| formula | symmetry | case | theory | remark | surface energy σ [J/m^2] |
|---|---|---|---|---|---|
| sanguite (potassium trichlorocuprate(II)) | - | (001) slab, t_film = 8.6 Å | DFT-r2SCAN | not the ground state; doubtful: it includes the strain energy of another functional's geometry | 0.41 |
| Ba3Sc4O9(10-17) | No. 148 | - | DFT-r2SCAN | - | 1.12 |
| BaPdGa6(211) | No. 123 | - | r²SCAN+rVV10 | - | 1.10 |
| Tl3AgTe2(011) | No. 14 | - | r²SCAN+rVV10 | - | 0.40 |
| Zr2Ge | I4/mcm | (101) surface | DFT-PBEsol | - | 2.06 |
| DyCoC | P42/mmc | (001) surface, ending in half a plane of Dy over CoC | DFT-r2SCAN | - | 2.18 |
| Ag6InAl(11-20) | No. 148 | t_film = 3.8 Å | DFT-HSE06 | doubtful: it includes the strain energy of another functional's geometry | 0.85 |
| WSbI(10-11) | No. 186 | - | r²SCAN+rVV10 | may be polar | 0.34 |
| BaPd3Cu2(10-11) | No. 191 | terminated by half a plane of Pd over Cu | DFT-r2SCAN | - | 1.35 |
| CsEuAsTe3(11-1) | No. 14 | - | r²SCAN+rVV10 | - | 0.32 |
| MgSc2N(11-20) | No. 194 | t_film = 6.4 Å | PET-OMat-S (machine-learned potential) | - | 1.12 |
| double perovskite Ca2ScTaO6(111) | - | - | DFT-r2SCAN | - | 1.41 |
| ScZr4N4(001) | No. 87 | t_film = 6.8 Å | PET-MAD-S 1.6 (machine-learned potential) | - | 1.76 |
| Fe5SiB2(110) | No. 140 | - | DFT-r2SCAN | - | 2.43 |
| CaLaScHfO6(112) | No. 4 | - | DFT-r2SCAN | - | 1.39 |
| β′-MoO3 | P21/c | (10-1) surface | r²SCAN+U+rVV10 | - | 0.66 |
| CsAsCl4(11-1) | No. 4 | - | DFT-r2SCAN | - | 0.08 |
| Na4GaI5(010) | No. 12 | t_film = 9.1 Å | DFT-HSE06 | - | 0.17 |
| Sr2HgGe | Fm-3m | (110) surface, 8.2 Å film | AM05 | doubtful: it includes the strain energy of another functional's geometry | 0.77 |
| BaMg4Si3 | P4/mmm | (101) surface | DFT-r2SCAN | - | 0.81 |
| MoAs (molybdenum monoarsenide) | No. 187 | (11-20) slab, t_film = 8.3 Å | DFT-HSE06 | doubtful: it includes the strain energy of another functional's geometry | 2.20 |
| cubic double perovskite lead magnesium tungstate(110) | - | terminated by 2 O over Pb2MgWO2 | DFT-r2SCAN | - | 0.78 |
| Ni2Te3O8 | C2/c | (110) surface | DFT-r2SCAN | - | 0.44 |
| ZnHf4N3 | P63/mmc | (10-11) surface | DFT-r2SCAN | - | 2.07 |